DFT results

* intermetallic AlCu3 (Pmmm, No. 47): r2SCAN cell volume V (Z = 1) 48.58 Å³
* silver indium selenide (AgInSe2) (R-3m, No. 166): r2SCAN volume of the unit cell (hexagonal axes) 270.7 Å³, number of formula units Z 3
* intermetallic ScPd2Zn10 (Fmmm, No. 69): r2SCAN unit cell volume 787.8 Å³, number of atoms in the cell 52, volume per atom 15.15 Å³
* Sr8NiFe6RhO24 (P4/mmm, No. 123): r2SCAN volume of the conventional unit cell 453.6 Å³, number of atoms in the cell 40, volume per atom 11.34 Å³